Simulation summary

TiTa5Ir2 (space group P-4m2); PBEsol+SOC; resistivity at 300 K (a) 28 μΩ cm; resistivity at 300 K (c) 24 μΩ cm
CaIr3Ga2 (space group P6/mmm); r2SCAN; density 12.16 g/cm³; cohesive energy 5.41 eV/atom; states at Fermi level 0.597 per eV per atom
hexagonal La₂O₃ (space group P-3m1), interstitial F atom; r2SCAN with HSE06 band edges; transition level above valence band (+1/-1) 1.31 eV; transition level below conduction band (+1/-1) 3.97 eV
orthorhombic Al₆Cu₆Zr (space group Immm); r2SCAN; states at the Fermi level 0.33 per eV per atom
rhombohedral Ga₂TlLiCl₈ (space group R-3); HSE06; theoretical band gap 6.21 eV
SnO₂-In₂O₃-Ga₂O₃ glass (15.2 mol% In₂O₃ and 11.4 mol% Ga₂O₃, balance SnO₂); r2SCAN+rVV10 (remark: a learned potential made the glass); electronic dielectric constant 4.22; static dielectric constant 14.1
orthorhombic C₁₂H₁₂GdNaO₁₂ (space group C222₁); r2SCAN+rVV10; magnetisation 0.21 T
NbSn (space group R-3m); PBEsol; density of states within about 0.2 eV of the Fermi level 0.844 states/eV per atom; mean Fermi velocity 4.693 10⁵ m/s; energy relative to the I4/mmm structure 116.8 meV/atom
Ce3EuErN5 (space group C2/m); r2SCAN; volume 15.9 Å³ per atom
HfS₃(001) deposited on AlN(11-20); r2SCAN+rVV10; work of separation 0.39 J/m²; shortest distance across 2.79 Å; interface dipole -0.68 eV
ZrHfO₄ (space group P2₁); r2SCAN (remark: signs depend on the cell's orientation); ions' part of the Pockels coefficient (r32) -6.90 pm/V; ions' part of the Pockels coefficient (r22) 5.88 pm/V; ions' part of the Pockels coefficient (r12) -2.10 pm/V; ions' part of the Pockels coefficient (r43) -1.15 pm/V; ions' part of the Pockels coefficient (r61) -0.78 pm/V; ions' part of the Pockels coefficient (r63) -0.26 pm/V
Au2In (space group I4/mmm); r2SCAN; bulk modulus 98 GPa
LuICl2 (space group C2/m); r2SCAN+rVV10; quadrupole coupling size (I) 279 MHz; highest NQR line (I) 83.4 MHz; field gradient Vzz (Cl) -4.60 ×10²¹ V/m²; field gradient's asymmetry (Cl) 0.56; quadrupole coupling size (Cl) 9.09 MHz; highest NQR line (Cl) 4.77 MHz
tetragonal MgGeSb₂ (space group I-42d); PET-MAD-S 1.6 (machine-learned potential); volume 31.4 Å³ per atom
tetragonal Zn₂Mg₂La (space group I4/mmm); r2SCAN (remark: elastically unstable); elastic constant (C11) 32.8 GPa; elastic constant (C12) 79.2 GPa; elastic constant (C13) 45.5 GPa; elastic constant (C33) 71.9 GPa; elastic constant (C44) 36.8 GPa; elastic constant (C66) 29.2 GPa
tetragonal Sn₂InAuZn₂Te₈ (space group P-4), temperature: 600, bands: hse06, carriers: electrons, doping: 19; perturbation theory (r2SCAN); electronic permittivity, as AMSET was given it 11.3